DFT results

[r2SCAN meta-GGA] Ga3AlN3As (space group #6): unit cell volume (Z = 1) = 108.5 Å³
[r²SCAN+D4] ThTi2O6 (space group C2/m): unit cell volume (18 atoms) = 230.4 Å³